ZnSnAs2 (zinc tin arsenide) [R3m] by r2SCAN+rVV10 -> centre of gravity of the occupied As 4s states with respect to the Fermi energy -11.16 eV, As 4p orbital occupancy per atom 4.0, centre of gravity of the occupied As 4p states with respect to the Fermi energy -3.19 eV
CsEuMgTe3 [Cmcm] by r2SCAN+rVV10 -> centre of gravity of the occupied Te 5s states with respect to the Fermi energy -9.96 eV, Te 5p orbital occupancy per atom 4.8, centre of gravity of the occupied Te 5p states with respect to the Fermi energy -1.38 eV
In7GaBi4 [C2/m] by r2SCAN+rVV10 -> centre of gravity of the occupied Ga 4p states with respect to the Fermi energy -3.00 eV, Bi 6s orbital occupancy per atom 1.7, centre of gravity of the occupied Bi 6s states with respect to the Fermi energy -10.76 eV, Bi 6p orbital occupancy per atom 3.2, centre of gravity of the occupied Bi 6p states with respect to the Fermi energy -2.80 eV
La8As3PTe4 [R-3m] by r2SCAN+rVV10 -> centre of gravity of the occupied Te 5p states with respect to the Fermi energy -3.60 eV
LaIrIn2Te [P4/mmm] by r2SCAN+rVV10 -> centre of gravity of the occupied Te 5p states with respect to the Fermi energy -2.30 eV
AgGa2S4 [P-42m] by r²SCAN -> centre of gravity of the occupied S 3p states with respect to the Fermi energy -2.71 eV
Rb3NaU2Se6 [C2/m] by r2SCAN+rVV10 -> centre of gravity of the occupied Se 4p states with respect to the Fermi energy -2.60 eV